Compound  Symmetry  Case  lab value  Method  Remark  Result
NdSbTe  P4/nmm  -  -  DFT-PBEsol  -  density 7.56 g/cm³; states at Fermi level 0.22 per eV per atom
Mo<sub>2</sub>NbTa  Fm-3m  -  -  DFT-r2SCAN  -  phonon-limited resistivity at 300 K 4.6 μΩ cm
TcNiO<sub>3</sub>  P-1  -  -  r2SCAN+U  -  largest atomic moment 1.65 μB; magnetisation 0.00 T; lead of parallel spins over the best other order -95.7 meV per magnetic atom
3R-Lu<sub>2</sub>CCl<sub>2</sub>  -  -  -  r2SCAN+D4  -  mean electron mass 0.52 m_e
CdNaP  Pnma  -  -  DFT-HSE06  -  computed least direct gap 0.87 eV
Al<sub>2</sub>InP<sub>2</sub>As  I-4m2  under biaxial strain of -3% in the (001) plane  -  revTPSS  -  energy relative to the unstrained cell 14.85 meV/atom; mean in-plane stress, positive in tension -3.492 GPa
Co<sub>3</sub>SeS<sub>5</sub>  Pmn2<sub>1</sub>  -  -  DFT-r2SCAN  -  largest atomic moment 1.08 μB; magnetisation 0.26 T; size of the spin polarisation at Fermi level 100 %; lead of parallel spins over the best other order 40 meV per magnetic atom
Hg<sub>3</sub>CdY<sub>4</sub>  Im-3m  -  -  DFT-PBEsol  -  density of states within about 0.4 eV of the Fermi level 0.953 states/eV per atom; shear modulus (Hill average) 27.45 GPa; Young's modulus (Hill average) 73.01 GPa; highest zone-centre vibration of the computed cell 163.7 cm⁻¹; energy of mixing from YCd and YHg in the Pm-3m structure 2.360 meV/atom; Poisson's ratio (Hill average) 0.330
AlInP<sub>2</sub>  P-4m2  under biaxial strain of +0.8% in the (100) plane  -  DFT-PBE  -  mean electron mass 0.32 m_e
BaRbI<sub>3</sub>  Cmcm  -  -  DFT-HSE06  -  computed least direct gap 4.82 eV
Cr<sub>5</sub>Si<sub>3</sub>  I4/mcm  -  density = 5.9 g/cm³ (X-ray)  DFT-PBE  -  density 6.07 g/cm³; energy above competing phases 46 meV/atom; cohesive energy 4.59 eV/atom; states at Fermi level 0.89 per eV per atom
NbBe<sub>3</sub>LiN<sub>4</sub>  R3m  -  -  a learned potential, on a structure that the potential relaxed and DFT didn't  -  volume by a learned potential, on a structure that it relaxed and DFT didn't 9.64 Å³ per atom; formation energy by a learned potential, on a structure that it relaxed and DFT didn't -0.876 eV per atom; energy above rivals by a learned potential, on a structure that it relaxed and DFT didn't 251 meV per atom
WSSe  R3m  sheet, 2 layers  -  PET-MAD-S 1.6+D3(BJ) (machine-learned potential)  -  cleavage energy 0.52 J/m2
Zr2ReRh  Pm-3m  -  -  DFT-r2SCAN  -  volume 17.7 Å³/atom
SnVS<sub>4</sub>  P2/m  -  -  r2SCAN+rVV10  -  density of states within about 0.2 eV of the Fermi level 0.451 states/eV per atom; spin polarisation near the Fermi level 73.97 %; largest spin moment on one atom 1.199 μB
CuTlTe  Pnma  -  -  DFT-r2SCAN  -  computed band gap 0.38 eV
BiSbSTe<sub>2</sub>  R3m  two-dimensional crystal, 3-layer-thick film  -  PET-OMat-S+D3(BJ) (machine-learned potential)  -  cleavage energy 0.36 J/m2
CoSrO<sub>2</sub>  I-42d  -  -  r2SCAN+U  -  largest altermagnetic splitting 0.09 eV; lead of the best altermagnetic order over the best other 2.3 meV per magnetic atom
GaAlAs2  P-4m2  -3% biaxial strain in the (001) plane  -  DFT-PBEsol  doubtful  static permittivity 13.3
rh-In<sub>2</sub>O<sub>3</sub>  -  under biaxial strain of +1.2% in the (0001) plane  unstrained In2O3 (Ia-3): electron mass = 0.3 m_e (crystalline)  DFT-PBE  -  mean electron mass 0.13 m_e
Al<sub>5</sub>BP<sub>6</sub>  Cm  in the Ga<sub>5</sub>BP<sub>6</sub> lattice  -  DFT-PBEsol  -  static permittivity 10.9
Zn<sub>4</sub>O<sub>7</sub>B<sub>2</sub>  P1  -  -  DFT-r2SCAN  -  volume 11.4 Å³/atom
InCd  Fd-3m  -  -  PET-OMat-S (machine-learned potential)  -  elastic constant C11 30.57 GPa; elastic constant C12 37.89 GPa; elastic constant C44 9.14 GPa
MoVFeO<sub>7</sub>  P-1  -  -  DFT-PBE  -  energy of formation -1.92 eV/atom